Pnnm OsP2(010) on Fm-3m Li2Te(111); r2SCAN+rVV10; work of separation (WoS) 0.505 J/m²; minimum interfacial distance 2.40 Å; interface dipole barrier 1.71 eV